First-principles data

InO6SbZn2 (R3, no. 146) was studied in DFT-r2SCAN, where its mass-specific isochoric heat capacity at 298 K equals 0.418 J/g·K.
Mg2O3Zn (P-3m1, no. 164) was studied in DFT-r2SCAN, where its mass-specific isochoric heat capacity at 298 K equals 0.715 J/g·K.
Within DFT-r2SCAN, lanthanum tantalum oxynitride (Pmc21, no. 26) is found to have a mass-specific isochoric heat capacity at 298 K of 0.271 J/g·K.
Al2O7V2 (C2/c, no. 15) was studied in r²SCAN+U, where its mass-specific isochoric heat capacity at 298 K equals 0.707 J/g·K.
Within DFT-r2SCAN, Gd3O12Sb5 (I-43m, no. 217) is found to have a mass-specific isochoric heat capacity at 298 K of 0.319 J/g·K.
Within DFT-r2SCAN, half-Heusler IrSbTi (F-43m, no. 216) is found to have a mass-specific isochoric heat capacity at 298 K of 0.193 J/g·K.
Br6PaTl2 (P21/c, no. 14) was studied in r²SCAN+rVV10, where its mass-specific isochoric heat capacity at 298 K equals 0.197 J/g·K.
BGeLiO4 (I-4, no. 82) was studied in DFT-r2SCAN, where its mass-specific isochoric heat capacity at 298 K equals 0.687 J/g·K.
sodium zinc orthosilicate (Pc, no. 7) was studied in DFT-r2SCAN, where its mass-specific isochoric heat capacity at 298 K equals 0.726 J/g·K.
Within DFT-r2SCAN, Ca3B2N4 (Pnnm) is found to have a mass-specific isochoric heat capacity at 298 K of 0.815 J/g·K.
Within DFT-r2SCAN, AlBLi2O4 (P21/c, no. 14) is found to have a mass-specific isochoric heat capacity at 298 K of 1.07 J/g·K.
potassium dithiomolybdate (C2/c, no. 15) was studied in r²SCAN+rVV10, where its mass-specific isochoric heat capacity at 298 K equals 0.551 J/g·K.